First-principles data

Hf4Co7Ge6 in Im-3m was studied in r2SCAN, where its volume of the unit cell (Z = 2) equals 470.8 Å³.
Within r2SCAN, TiPtCu2 in Pm is found to have a volume of the unit cell of 215.8 Å³ and a number of atoms in the cell of 16.
Within PBEsol, CdLa₃O in Pm-3m, #221 is found to have a volume of the unit cell of 125.5 Å³ and a number of atoms in the cell of 5.
S₂O₆I₄Cl₄ in P-1, #2 was studied in r²SCAN+D4, where its volume of the unit cell equals 424.3 Å³ and its number of formula units Z equals 1.
InGaV₂As₄ in Amm2, #38 was studied in MACE-MPA-0 (machine-learned potential), where its volume of the unit cell (16 atoms) equals 395.8 Å³.
ScAlN₂ in P3m1, #156 was studied in PET-OMat-S+D3(BJ) (machine-learned potential), where its volume of the unit cell equals 147.6 Å³ and its number of formula units Z equals 3.
BaHSeI in C2/m, #12 was studied in r2SCAN, where its volume of the unit cell (Z = 4) equals 572.5 Å³ and its volume per atom equals 35.78 Å³.
Within PBEsol, MnFePt6 in P4/mmm is found to have a volume of the unit cell of 115.6 Å³, a number of atoms in the cell of 8 and a volume per atom of 14.44 Å³.